Calculated properties

compound; symmetry; case; method; cleavage energy [J/m2]
PtS2; P-3m1; sheet, 2 layers; DFT (LDA); 0.4